First-principles data

With r2SCAN+rVV10, we obtain for a neutral vacancy on the O sublattice in tin(II) monofluorophosphate [P2₁/c, no. 14] (4e site (0.21, 0.73, 0.71), under O-rich conditions) a formation energy of the unrelaxed defect of 4.93 eV and a ΔM_net of 0.0 μ_B.
With r2SCAN meta-GGA, we obtain for C40 NbSi2 [P6222] an average energy of a set of vacancies of 2.46 eV.
With DFT-LDA, we obtain for Li₂TlAsSe₄ [I4̄2m, no. 121] a B_0 of 33 GPa.
With r2SCAN+rVV10, we obtain for the fcc Al (100)/α-Mg₃Sb₂ (0001) interface, fit 2 (remark: this method failed a lab check: work of separation) an ideal work of separation (W_sep) of 0.904 J m-2.
Calculations on LaYO₂Br₂ [P4mm, no. 99] with r2SCAN+rVV10 yield a 5d-projected electron count per La site in the occupied bands of 1.2, a VBM-referenced center of mass of the occupied La 5d partial DOS of -2.30 eV, a 4f-projected electron count per La site in the occupied bands of 0.2, a VBM-referenced center of mass of the occupied La 4f partial DOS of -1.33 eV, a 4d-projected electron count per Y site in the occupied bands of 1.2 and a VBM-referenced center of mass of the occupied Y 4d partial DOS of -2.19 eV.
With r2SCAN+U, we obtain for Nb4VO12 [P1] a ρ_calc of 4.75 g cm⁻³ and an energy above the lowest-energy combination of other phases of 49 meV per atom.
Calculations on Mg₄Au₅Sb [P4/mmm, no. 123] with r2SCAN meta-GGA yield a spectral extent of optical hyperbolicity of 0.00 eV and a mean imaginary dielectric constant ε₂ due to interband transitions at wavelengths of 800 to 2500 nm of 70.
With r2SCAN meta-GGA, we obtain for Be4Te3Se [P-4m2] an α_e of 0.283, an electron polaron binding energy of 17 meV, a m*_pol (electron) of 0.40 m_0, a hole polaron coupling constant (Froehlich alpha) of 0.299, a h⁺ polaron binding energy of 18 meV and a polaronic hole mass of 0.42 m_0.
With r2SCAN meta-GGA, we obtain for HfRuAl [Cmcm, no. 63] a mean imaginary dielectric constant ε₂ due to interband transitions at wavelengths of 800 to 2500 nm of 25.
Calculations on Hf₃Ni₂Cu [Cmmm, no. 65] with r2SCAN meta-GGA yield an abs(C_Q) for Cu of 4.68 MHz and a maximum copper nuclear quadrupole resonance (NQR) frequency of 2.49 MHz.
Calculations on BaGa2TiO6 [C2/c] with r2SCAN meta-GGA yield a DOS effective mass m_d* of the conduction band of 0.70 m_0, a conduction band effective density of states N_c at room temperature of 1.5e+19 cm⁻³, a CB1–CB2 separation of 0.88 eV, an effective mass (holes) of 5.1 m_0, a m*_DOS,h of 5.1 m_0 and an effective DOS N_v (T = 300 K) of 2.9e+20 cm⁻³.
With r2SCAN meta-GGA, we obtain for La₈CO₄N₃ [R3̄m, no. 166] a bare plasma frequency ω_pl of 4.59 eV, a √⟨v_F²⟩ of 7.60 ×10⁵ m/s, a bulk resistivity × electron mean free path of 17.8 ×10⁻¹⁶ Ω m², a minimum unscreened plasma frequency of 4.57 eV, a Drude plasma energy (maximum over directions) of 4.61 eV and an electrical resistivity times electron mean free path (ρ·λ) for transport along the best axis of 17.8 ×10⁻¹⁶ Ω m².
With r2SCAN meta-GGA, we obtain for CrMn3 [P-4m2] a theoretical bandgap of 0.00 eV.
Calculations on La4Mg3Ga [P4/mmm] with r2SCAN meta-GGA yield an absorption cross section per unit volume of a small sphere in water from 400 to 700 nm of 18 μm²/μm³ and an absorption cross section per unit volume of a small sphere in water from 700 to 1350 nm of 4.8 μm²/μm³.
Calculations on NaCa₂PuO₆ [P2₁/c, no. 14] with r2SCAN meta-GGA yield an effective hole mass along a direction tilted 2° from the c axis of 2.0 m_0, an effective mass of holes in the b direction of 4.5 m_0 and a hole mass 2° off the bc-plane normal of 14 m_0.
With r2SCAN+rVV10 shifted to the HSE06 gap, we obtain for CH7CuN9 [C2/c] a direct absorption onset at α = 1 μm⁻¹ of 3.30 eV, a theoretical E_onset − E_g of 0.10 eV, a direct contribution to the absorption coefficient at 589 nm of 0.00 per μm and a maximum theoretical PV efficiency for a 0.5-micrometer-thick absorber (direct absorption only) of 1.9 %.
With r2SCAN+rVV10, we obtain for BaIn₂Se₄ [I422, no. 97] (T = 300 K) a lattice thermal conductivity (κ_l) along [100] of 1.2 W/m-K, a κ_L along b of 1.2 W/m-K and a κ_L along c of 3.3 W/m-K.
Calculations on RbOsOCl₄ [C2/m, no. 12] with r2SCAN+rVV10 yield an energy above the convex hull of 19 meV per atom, a cohesive energy of the solid of 3.79 eV atom⁻¹, a ρ_calc of 4.48 g cm⁻³ and a formation energy per atom including spin-orbit coupling of -1.287 eV atom⁻¹.
Calculations on RbBaRhH₆ [F4̄3m, no. 216] with r2SCAN meta-GGA yield an energy above the convex hull of 0.0 meV per atom, a cohesive energy of the solid of 3.03 eV atom⁻¹ and a ρ_calc of 4.06 g cm⁻³.
Calculations on sodium metasilicate [Cmc2₁, no. 36] with r2SCAN meta-GGA yield a hole mass parallel to the c-axis of 3.9 m_0, an effective mass of holes in the b direction of 4.1 m_0 and an effective mass of holes in the a direction of 5.4 m_0.
With r2SCAN+rVV10, we obtain for the 1T-PtTe₂ (0001)/cubic ScF₃ (110) interface (remark: this method failed a lab check: work of separation) an ideal work of separation (W_sep) of 0.145 J m-2.
Calculations on K vacancy in K2TiO3 [Cmcm] with r2SCAN with HSE06 band edges (remark: further charges may be stable) yield an unpaired electron number in the q = 0 state of 1 and an unpaired electron number in the q = -1 state of 0.00.
With r2SCAN+U, we obtain for AlCr₂VO₆ [R3, no. 146] an energy above the convex hull of 17 meV per atom and a ρ_calc of 4.84 g cm⁻³.
With r2SCAN+rVV10, we obtain for CsRu(CN)₃ [Fm3̄m, no. 225] a shear modulus G of 31 GPa and a Young's modulus of elasticity of 85 GPa.